Calculated properties

## C11H11NO5Zn in P-1, No. 2, (-111) slab, outermost layer 3 H, subsurface OH3
r2SCAN+rVV10 results
surface energy: 0.2 J/m2